Task: estimate the HSE06+D3(BJ) result for PtSSe [P3m1] (remark: doubtful: it relaxed to a cell whose proportions differ from the given one's by over 8%).
Answer: volume per atom 17.9 Å³ per atom

Task: estimate the r²SCAN+U result for LiMnSi2O6 [C2/c].
Answer: volume per atom 10.5 Å³ per atom

Q: What does PET-OMat-S (machine-learned potential) give for La2InCuSi2 [P-6m2]?
A: The volume per atom is 23.5 Å³ per atom.

Task: estimate the r2SCAN result for EuPt4Ge12 [Im-3].
Answer: volume per atom 19.1 Å³ per atom

Q: What does HSEsol give for InGa6As5Sb2 [Imm2] (biaxially strained by +2% in the (001) plane)?
A: The volume per atom is 25.1 Å³ per atom.

Q: What does r2SCAN give for KBrF2 [R-3m]?
A: The volume per atom is 23.9 Å³ per atom.

Task: estimate the LDA result for InAlO3 [R3m] (at 3 GPa).
Answer: volume per atom 10.5 Å³ per atom

Q: What does r2SCAN give for TaCoAl5 [P4/mmm]?
A: The volume per atom is 15.1 Å³ per atom.

Task: estimate the PET-OMAD-S (machine-learned potential) result for MgCd4S3Se2 [Cm].
Answer: volume per atom 25.7 Å³ per atom

Task: estimate the r2SCAN result for Ti5Ru3 [P4/mmm].
Answer: volume per atom 15.1 Å³ per atom

Q: What does r2SCAN give for FrAlH4 [I41/amd]?
A: The volume per atom is 20.1 Å³ per atom.